Sc$_2$Mn$_4$Si$_3$C$_3$ (C2/c, no. 15) | r2SCAN | states at the Fermi level per eV per atom of its element (Sc 3d) 0.35 | states at the Fermi level per eV per atom of its element (Mn 3d) 0.49 | states at the Fermi level per eV per atom of its element (Si 3p) 0.11 | states at the Fermi level per eV per atom of its element (C 2p) 0.12
NdP (Fm-3m) | r2SCAN | states at the Fermi level per eV per atom of its element (Nd 5d) 0.070 | states at the Fermi level per eV per atom of its element (P 3p) 0.089
Ti-Pd-Pt compound TiPd$_2$Pt$_3$ (Cmmm, no. 65) | r2SCAN | states at the Fermi level per eV per atom of its element (Ti 3d) 0.44 | states at the Fermi level per eV per atom of its element (Pd 4d) 0.57 | states at the Fermi level per eV per atom of its element (Pt 5d) 0.59
Ca-Au-Ga compound Ca$_2$Au$_3$Ga (Pmm2, no. 25) | r2SCAN | states at the Fermi level per eV per atom of its element (Ca 3d) 0.43 | states at the Fermi level per eV per atom of its element (Au 5d) 0.071 | states at the Fermi level per eV per atom of its element (Ga 4s) 0.063 | states at the Fermi level per eV per atom of its element (Ga 4p) 1.00
CsCl-type TmCd | r2SCAN | states at the Fermi level per eV per atom of its element (Tm 5d) 1.06 | states at the Fermi level per eV per atom of its element (Cd 4d) 0.020
LaCe$_2$Pd$_4$Ge$_2$Si$_2$ (Immm, no. 71) | r2SCAN | states at the Fermi level per eV per atom of its element (La 5d) 0.64 | states at the Fermi level per eV per atom of its element (La 4f) 0.066 | states at the Fermi level per eV per atom of its element (Ce 5d) 0.74 | states at the Fermi level per eV per atom of its element (Ce 4f) 0.86 | states at the Fermi level per eV per atom of its element (Pd 4d) 0.26 | states at the Fermi level per eV per atom of its element (Ge 4s) 0.016
TaNb$_5$Sb$_2$ (tantalum niobium antimonide) (P$\bar{4}$m2, no. 115) | r2SCAN | states at the Fermi level per eV per atom of its element (Ta 5d) 0.38 | states at the Fermi level per eV per atom of its element (Nb 4d) 0.40 | states at the Fermi level per eV per atom of its element (Sb 5s) 0.005 | states at the Fermi level per eV per atom of its element (Sb 5p) 0.024
CaAg4Au (F-43m) | r2SCAN | states at the Fermi level per eV per atom of its element (Ca 3d) 0.33 | states at the Fermi level per eV per atom of its element (Ag 4d) 0.052 | states at the Fermi level per eV per atom of its element (Au 5d) 0.038
La-Sc-Mg compound La$_2$Sc$_2$Mg$_{15}$ (R$\bar{3}$m, no. 166) | r2SCAN | states at the Fermi level per eV per atom of its element (La 5d) 1.42 | states at the Fermi level per eV per atom of its element (La 4f) 0.13 | states at the Fermi level per eV per atom of its element (Sc 3d) 1.81
Pd$_7$Bi$_2$SbAs$_2$ (I4/mmm, no. 139) | r2SCAN | states at the Fermi level per eV per atom of its element (Pd 4d) 0.31 | states at the Fermi level per eV per atom of its element (Bi 6s) 0.033 | states at the Fermi level per eV per atom of its element (Bi 6p) 0.48 | states at the Fermi level per eV per atom of its element (Sb 5s) 0.081 | states at the Fermi level per eV per atom of its element (Sb 5p) 0.53 | states at the Fermi level per eV per atom of its element (As 4s) 0.033
Sc-V-Ru compound Sc$_5$VRu$_6$ (Cmmm, no. 65) | r2SCAN | states at the Fermi level per eV per atom of its element (Sc 3d) 0.39 | states at the Fermi level per eV per atom of its element (V 3d) 0.97 | states at the Fermi level per eV per atom of its element (Ru 4d) 0.52
Mg-Ni-Zn compound Mg$_3$Ni$_2$Zn (Fd$\bar{3}$m, no. 227) | r2SCAN | states at the Fermi level per eV per atom of its element (Ni 3d) 0.78 | states at the Fermi level per eV per atom of its element (Zn 3d) 0.019
K$_2$AgPbF$_6$ (potassium silver lead fluoride) (P2$_1$/c, no. 14) | r2SCAN | states at the Fermi level per eV per atom of its element (Ag 4d) 0.53 | states at the Fermi level per eV per atom of its element (Pb 6s) 0.41 | states at the Fermi level per eV per atom of its element (Pb 6p) 0.013 | states at the Fermi level per eV per atom of its element (F 2p) 0.14
Hf$_2$V$_4$Cu$_3$C$_3$ (hafnium vanadium copper carbide) (C2/c, no. 15) | r2SCAN | states at the Fermi level per eV per atom of its element (Hf 5d) 0.68 | states at the Fermi level per eV per atom of its element (V 3d) 1.18 | states at the Fermi level per eV per atom of its element (Cu 3d) 0.21 | states at the Fermi level per eV per atom of its element (C 2p) 0.090
SrCa3Si4 (Pmm2) | r2SCAN | states at the Fermi level per eV per atom of its element (Sr 4d) 0.51 | states at the Fermi level per eV per atom of its element (Ca 3d) 0.38 | states at the Fermi level per eV per atom of its element (Si 3p) 0.18
La$_2$HfPt$_4$Si$_3$ (lanthanum hafnium platinum silicide) (P$\bar{4}$m2, no. 115) | r2SCAN | states at the Fermi level per eV per atom of its element (La 5d) 0.73 | states at the Fermi level per eV per atom of its element (La 4f) 0.11 | states at the Fermi level per eV per atom of its element (Hf 5d) 1.05 | states at the Fermi level per eV per atom of its element (Pt 5d) 0.26 | states at the Fermi level per eV per atom of its element (Si 3p) 0.33